Computed values

Compound & Space group & System & Method & Remark & Result \\
\hline
Lu3GaN & Pm-3m & - & rev-vdW-DF2 & - & DOS within ~0.2 eV of EF 0.353 states/eV per atom \\
Bi & Pmmn & - & r²SCAN+rVV10 & - & bismuth 6s occupation number per atom 1.9; centre of gravity of the occupied Bi 6s states with respect to the Fermi energy -10.87 eV; bismuth 6p occupation number per atom 3.1; centre of gravity of the occupied Bi 6p states with respect to the Fermi energy -2.64 eV \\
SrRh2GaGe & P4/nmm & - & DFT (r2SCAN) & metallic, and in good metals electrons carry most of the heat & bulk-to-shear modulus ratio 2.61; longitudinal elastic wave velocity (vl) 4.74 km s⁻¹; vt 2.39 km s⁻¹; average sound speed v_avg 2.68 km s⁻¹; ΘD 300 K; minimum phonon thermal conductivity 0.75 W/(m K) \\
SrNb2V2O11 & Cm & hole-type charge carriers & r²SCAN + SOC & - & thermopower S with 1e+18 carriers/cm³ at 300 K 659 uV/K; thermopower S with 1e+19 carriers/cm³ at 300 K 461 uV/K; thermopower S with 1e+20 carriers/cm³ at 300 K 266 uV/K; thermopower S with 1e+21 carriers/cm³ at 300 K 114 uV/K \\